Calculated properties

Na6WO6 [R-3] by r2SCAN meta-GGA -> S_vib at 50 K 14 J/(mol K), S_vib at 100 K 61 J/(mol K), S_vib at 200 K 176 J/(mol K), S_vib at 298 K 272 J/(mol K), S_vib at 600 K 473 J/(mol K), S_vib at 1000 K 633 J/(mol K)
BiMnS2Br [C2/m] by r2SCAN meta-GGA -> S_vib at 50 K 31.5 J/(mol K), S_vib at 100 K 77.5 J/(mol K), S_vib at 200 K 146.0 J/(mol K), S_vib at 298 K 192.0 J/(mol K), S_vib at 600 K 276.5 J/(mol K), S_vib at 1000 K 340.0 J/(mol K)
Ba2La2CoTe2O12 [R-3] by r2SCAN+U -> S_vib at 50 K 38 J/(mol K), S_vib at 100 K 125 J/(mol K), S_vib at 200 K 296 J/(mol K), S_vib at 298 K 433 J/(mol K), S_vib at 600 K 724 J/(mol K), S_vib at 1000 K 956 J/(mol K)
CaFe2Ti2(PO4)6 [R3] by r2SCAN+U -> S_vib at 50 K 35 J/(mol K), S_vib at 100 K 133 J/(mol K), S_vib at 200 K 360 J/(mol K), S_vib at 298 K 564 J/(mol K), S_vib at 600 K 1032 J/(mol K), S_vib at 1000 K 1438 J/(mol K)
Ba2AgF8 [Immm] by r2SCAN meta-GGA -> S_vib at 50 K 38 J/(mol K), S_vib at 100 K 112 J/(mol K), S_vib at 200 K 241 J/(mol K), S_vib at 298 K 334 J/(mol K), S_vib at 600 K 515 J/(mol K), S_vib at 1000 K 651 J/(mol K)
Y2FeC4 [Ibam] by r2SCAN meta-GGA -> S_vib at 50 K 6.3 J/(mol K), S_vib at 100 K 28.7 J/(mol K), S_vib at 200 K 79.1 J/(mol K), S_vib at 298 K 123.2 J/(mol K), S_vib at 600 K 221.9 J/(mol K), S_vib at 1000 K 304.5 J/(mol K)
Li2C2 [Immm] by r2SCAN meta-GGA -> S_vib at 50 K 1.2 J/(mol K), S_vib at 100 K 10.0 J/(mol K), S_vib at 200 K 38.8 J/(mol K), S_vib at 298 K 65.6 J/(mol K), S_vib at 600 K 123.2 J/(mol K), S_vib at 1000 K 170.0 J/(mol K); vs measured: standard entropy 58.6 J/(mol K) (298 K)
KVOF3 [Pnma] by r2SCAN+U -> S_vib at 50 K 12.6 J/(mol K), S_vib at 100 K 45.0 J/(mol K), S_vib at 200 K 105.0 J/(mol K), S_vib at 298 K 150.6 J/(mol K), S_vib at 600 K 244.2 J/(mol K), S_vib at 1000 K 317.4 J/(mol K)
MgCdSeS [P3m1] by r2SCAN+rVV10 -> S_vib at 50 K 21.2 J/(mol K), S_vib at 100 K 51.6 J/(mol K), S_vib at 200 K 102.0 J/(mol K), S_vib at 298 K 137.2 J/(mol K), S_vib at 600 K 204.0 J/(mol K), S_vib at 1000 K 254.4 J/(mol K)
Rb2Sn(IO3)6 [R-3] by r2SCAN meta-GGA -> S_vib at 50 K 86 J/(mol K), S_vib at 100 K 238 J/(mol K), S_vib at 200 K 494 J/(mol K), S_vib at 298 K 688 J/(mol K), S_vib at 600 K 1094 J/(mol K), S_vib at 1000 K 1423 J/(mol K)
BaMn2(PO4)2 [R-3] by r2SCAN+U -> S_vib at 50 K 21 J/(mol K), S_vib at 100 K 70 J/(mol K), S_vib at 200 K 170 J/(mol K), S_vib at 298 K 251 J/(mol K), S_vib at 600 K 433 J/(mol K), S_vib at 1000 K 585 J/(mol K)
ordered Mg0.2Zn0.8S [P3m1] by r2SCAN meta-GGA -> S_vib at 50 K 5.8 J/(mol K), S_vib at 100 K 17.8 J/(mol K), S_vib at 200 K 40.4 J/(mol K), S_vib at 298 K 57.4 J/(mol K), S_vib at 600 K 90.2 J/(mol K), S_vib at 1000 K 115.4 J/(mol K)